## monoclinic Sc8C2N3 (space group C2/m, monoclinic)
r²SCAN results
remark: metallic, and in good metals electrons carry most of the heat
B/G: 1.39
vl: 8.21 km s⁻¹
shear sound velocity: 4.98 km s⁻¹
Debye-averaged speed of sound: 5.50 km s⁻¹
Debye temperature: 663 K
minimum phonon thermal conductivity: 1.7 W m⁻¹ K⁻¹